First-principles data

compound & symmetry & system & method & remark & result & measured \\
\hline
monoclinic HfO2 & P21/c & Zr on Hf's site next to Zr on Hf's site & HSE06 & - & μ$_{spin}$(q = 0) 0 μ_B; μ$_{spin}$(q = -1) 1 μ_B & - \\
zinc-blende AlP & - & - & optB86b-vdW & - & theoretical E$_{gap}$ 1.62 eV & band gap = 2.5 eV (300 K) \\
tetragonal ZrO$_2$ & - & $\mathrm{Al_{i}}$ defect & r2SCAN with HSE06 band edges & further charges may be stable & charge-state transition level (3+/2+) referenced to the VBM 4.86 eV; charge-state transition level (3+/2+) under the CBM 0.85 eV; charge-state transition level (2+/1+) referenced to the VBM 5.05 eV; charge-state transition level (2+/1+) under the CBM 0.65 eV & - \\
BiSbAlS$_4$Cl & Cm, No. 8 & - & r2SCAN+D3(BJ) & - & cell volume per atom 22.2 Å³ per atom & - \\
NbRhPt3 & Cmcm & - & r2SCAN & - & C$_{abs}$/V of a small sphere in water (400–700 nm) 7.7 μm²/μm³; C$_{abs}$/V of a small sphere in water (700–1350 nm) 3.3 μm²/μm³ & - \\
ScPd2Al4 & R-3m & - & PBEsol & - & density 5.33 g cm⁻³; ΔE vs. competing phases 47 meV per atom; density of states at the Fermi level 0.24 per eV per atom & - \\
BaCd$_{18}$Zn$_{17}$Se$_{36}$ & P-4m2, No. 115 & - & HSEsol & - & magnetization M 0.00 μB per atom & - \\
Ru$_2$CoSn & F-43m, No. 216 & - & MS1 & doubtful: it includes the strain energy of another functional's geometry & heat of formation 0.10 eV atom⁻¹ & - \\